First-principles data

## antifluorite potassium telluride, +2% biaxial strain parallel to (001), zero out-of-plane strain
PET-MAD-S 1.6 (machine-learned potential) results
ΔE vs. the undeformed cell: 3.564 meV per atom
mean biaxial stress (tension positive): 0.612 GPa

## Ba2NH [P-3m1]
r²SCANh results
heat of formation: -0.7 eV per atom

## hexagonal BaMo3Te3 [P6_3/m]
r²SCAN+rVV10 results
transport spin polarisation P_t (negative for minority spin): 0.0 %
√⟨v_F²⟩: 3.33 10⁵ m/s
ħω_p (minimum over directions): 0.79 eV
ρ_0λ: 37.6 10⁻¹⁶ Ω m²
product of bulk resistivity and mean free path along the most favourable axis: 15.9 10⁻¹⁶ Ω m²
ρ × λ (worst-case axis): 116.9 10⁻¹⁶ Ω m²

## α-Ti [P63/mmc]
DFT-r2SCAN results
magnetization M: 0.0 μB/atom

## aluminum antimonide
r²SCAN+rVV10 results
theoretical density: 4.23 g/cm3
formation energy with respect to competing phases: -238 meV per atom
cohesive energy E_c: 3.51 eV per atom
expt.: density = 4218 kg/m³, or 4.218 g/cm³ (298 K), cohesive energy = 160 kcal/mol (ZnS type, atomization enthalpy at 298 K, thermochemical cycle)

## Cu2NiCrO4 [P2/m]
r²SCAN+U results
calculated energy band gap: 0.0 eV

## trigonal W4Se5Te3 [P3m1]
optB86b-vdW results
m_e*: 0.48 mₑ

## orthorhombic Eu2YAgSe4 [Cmmm]
DFT-r2SCAN results
heat of formation: -1.8 eV per atom

## trigonal Rb2SiTeO6 [P-31c]
DFT-HSE06 results
calculated energy band gap: 4.9 eV

## monoclinic TlCu(SO4)(OH) [P2_1/m]
DFT-PBEsol results
largest transfer integral within the frontier d-band manifold: 0.095 eV
spread in frontier d-orbital energies ε_d: 0.00 eV
energy width of the frontier d-orbital band: 0.52 eV
dimensionality of the strong-hopping network: 1

## tetragonal CsBaP [P4/nmm]
DFT-HSE06 results
calculated E_g (direct): 1.62 eV

## GdGa2 [I41/amd]
DFT-r2SCAN results
magnetization M: 0.0 μB/atom